DFT results

With r2SCAN meta-GGA, we obtain for tetragonal Ca2NiRh3Sb4 (space group P-4m2) an unscreened plasma energy of the conduction electrons of 4.30 eV, a smallest principal Drude plasma energy ħω_p of 3.00 eV, a lowest bulk plasmon energy of 15.91 eV, a plasmonic quality factor −ε1/ε2 at 633 nm of 0.38, an opaque-surface solar absorptance α_sol of 42 % and a luminous transmittance of a 10 nm thick film of 45 %.
Calculations on GdCuAl (space group P-62m) with r2SCAN meta-GGA yield a CIE 1976 lightness of 79, an a* coordinate in CIELAB color space of 0.00, a CIELAB b* of 3 and a chroma in the CIE L*a*b* colour space of 3.
Calculations on monoclinic Y2Ir2Si (space group C2/c) with r2SCAN meta-GGA yield a stiffness matrix element C11 of 213 GPa, a stiffness matrix element C12 of 111 GPa, a stiffness matrix element C13 of 105 GPa, a stiffness matrix element C22 of 169 GPa, a stiffness matrix element C23 of 101 GPa and a stiffness matrix element C33 of 177 GPa.
With r2SCAN+U, we obtain for hexagonal perovskite RbNiCl3 a Pugh's ductility index (B/G) of 3.02, a speed of longitudinal sound waves of 2.98 km s⁻¹, a transverse sound velocity of 1.43 km s⁻¹, a vm of 1.61 km s⁻¹, a θ_Debye of 163 K and a minimum lattice thermal conductivity κ_min of 0.38 W m-1 K-1.
With r2SCAN+rVV10, we obtain for the Fm-3m Co2MnSn(111)/Fm-3m AcH2(111) interface a separation work of 2.49 J m-2, a shortest film–substrate distance of 1.85 angstrom and a Φ(Co2MnSn) − Φ(AcH2) of 1.82 eV.
With BEEF-vdW, we obtain for WMnFeAl (space group F-43m) a formation energy per atom of -0.26 eV per atom.
With HSE06 hybrid DFT, we obtain for S_Ga[0] in tetragonal HfGaS (space group P4/nmm) (simulation box of 48 atoms) (remark: doubtful) a DOS near EF (about ±0.4 eV) of 0.177 states/eV per atom.
With r2SCAN meta-GGA, we obtain for cubic UNpMnFe (space group F-43m) a minimum Np–Fe interatomic distance of 2.77 angstrom, a minimum U–Mn interatomic distance of 2.77 angstrom and a minimum U–Np interatomic distance of 2.77 angstrom.
Calculations on monoclinic Cu2Ge(PO4)2(OH)2·4H2O (space group P21/c) with r2SCAN+U yield a Cu 3d orbital occupancy per atom of 9.2, an occupied Cu 3d band center relative to the valence band maximum of -2.77 eV, a Ge 4s orbital occupancy per atom of 0.6, an occupied Ge 4s band center relative to the valence band maximum of -9.07 eV, a Ge 4p orbital occupancy per atom of 1.0 and an occupied Ge 4p band center relative to the valence band maximum of -6.00 eV.
With r2SCAN+rVV10, we obtain for triclinic C11H9NO2Se (space group P-1) a calculated Eg of 3.95 eV.
With r2SCAN+rVV10, we obtain for CsAlThSe4 (space group P21/m) an E_hull of 23 meV/atom, a cohesive energy per atom of 4.74 eV per atom, a crystal density of 5.42 g/cm^3 and a formation energy E_f calculated with spin–orbit coupling (SOC) of -1.641 eV per atom.
Calculations on monoclinic BaNd2BeO5 (space group P21/c) with r2SCAN meta-GGA yield an average QTAIM charge of Ba of 1.51 e, an average QTAIM charge of Nd of 2.16 e, an average QTAIM charge of Be of 1.74 e and an average QTAIM charge of O of -1.52 e.
With r2SCAN+rVV10, we obtain for a PtSeTe/HfNCl heterobilayer a binding energy between the layers of 12.7 meV/Å^2, an interlayer spacing of 3.68 angstrom and an interface dipole Δ of 0.0999 eV.
With r2SCAN meta-GGA, we obtain for P_Rh[0] in skutterudite RhP3 (simulation box of 32 atoms) a DOS near EF (about ±0.4 eV) of 0.161 states/eV per atom.
With DFT (PBEsol), we obtain for V_Li[0] in tetragonal CsLiMgS2 (space group I-4m2) (simulation box of 25 atoms) a total spin magnetic moment of the cell of 0.999 μB and a maximum atom-resolved spin moment of 0.104 μB.
With r2SCAN+rVV10, we obtain for triclinic C26H24CdF2N8O10 (space group P-1) an E_hull of 199 meV/atom, a cohesive energy per atom of 5.03 eV per atom and a crystal density of 1.86 g/cm^3.
Calculations on MoN (space group P63/mmc) with r2SCAN meta-GGA yield a crystal density of 9.14 g/cm^3, a cohesive energy per atom of 5.71 eV per atom and a total density of states (TDOS) at EF of 0.34 per eV per atom. When MoN (phase not stated) is measured, the density is 9180 kg/m³.
Calculations on monoclinic SnPbS4 (space group P21/c) with PET-OMat-S (machine-learned potential) yield a B0 of 39 GPa.
Calculations on a-Si0.71K0.29O1.57 with r2SCAN+rVV10 (remark: a learned potential made the glass; this method failed its lab check; its conductivities tend to be low) yield an AF thermal conductivity at 100 K of 0.353 W m-1 K-1, an AF thermal conductivity at 150 K of 0.462 W m-1 K-1, an AF thermal conductivity at 200 K of 0.538 W m-1 K-1, an AF thermal conductivity at 250 K of 0.595 W m-1 K-1, an AF thermal conductivity at 400 K of 0.700 W m-1 K-1 and an AF thermal conductivity at 500 K of 0.739 W m-1 K-1.
With r2SCAN meta-GGA, we obtain for orthorhombic Ni5CuGa6 (space group Cmmm) an EFG Vzz (Cu) of -0.18 ×10²¹ V/m², a ηQ(Cu) of 0.86, an unsigned quadrupole coupling constant (QCC) of Cu of 0.942 MHz and a highest nuclear quadrupole resonance frequency of copper of 0.526 MHz.
With r2SCAN+rVV10, we obtain for TeSe2 (space group C2/m) an in-plane electron mass of 0.24 m_0, an electron DOS effective mass of 0.47 m_0, an effective density of states in the conduction band at room temperature of 8.2e+18 cm^-3, an energy separation to the next conduction band of 1.16 eV, a mh of 0.35 m_0 and an effective hole mass in the layer plane of 0.30 m_0.
With r2SCAN meta-GGA, we obtain for V6W5Al (space group Immm) an optical dielectric constant (real part, 633 nm) of -3.3 and an imaginary part of the dielectric function at 633 nm of 26.
With r2SCAN meta-GGA, we obtain for Sr5SnSi2 (space group I4/mcm) a cell volume per atom of 34.1 Å³/atom.
Calculations on BaGeSi3O9 (space group P-6c2) with r2SCAN meta-GGA yield a cell volume per atom of 12.9 Å³/atom.
Calculations on P63/mmc PtSn(10-10) on P-6m2 InSe(0001) with r2SCAN+rVV10 (remark: this method failed a lab check: work of separation) yield a separation work of 0.31 J m-2.
Calculations on monoclinic Fe3Pd4 (space group C2/m) with r2SCAN meta-GGA yield a B0 of 175 GPa.
With r2SCAN+rVV10, we obtain for orthorhombic K2SrCdP2 (space group Pmc21) a VB1–VB2 splitting of 0.00 eV.
Calculations on rhombohedral AcSb5O12 (space group R-3m) with r2SCAN meta-GGA yield an electron band mass of 1.40 m_0.
With r2SCAN meta-GGA, we obtain for La4CoIn (space group C2/m) a CIE 1976 lightness of 81, an a* coordinate in CIELAB color space of 1, a CIELAB b* of 2 and a chroma in the CIE L*a*b* colour space of 2.
With r2SCAN+rVV10, we obtain for BaAu2SnSeS3 (space group P1) a hole effective mass mh* at 3° to the [110] axis of 0.34 m_0, a hole effective mass mh* at 4° to the [101] axis of 0.56 m_0 and a hole effective mass mh* at 5° to the [011] axis of 1.8 m_0.
Calculations on monoclinic PtTi4S8 (space group C2/m) with r2SCAN meta-GGA yield a G of 37.8 GPa, an elastic modulus (E) of 96.8 GPa, a Poisson's coefficient ν of 0.28, a crystal density of 4.52 g/cm^3, a bulk modulus of 72.8 GPa and a universal anisotropy index (5G_V/GR + KV/KR − 6) of 1.2.
With r2SCAN meta-GGA, we obtain for hexagonal GdMgAg (space group P-62m) a B0 of 59 GPa.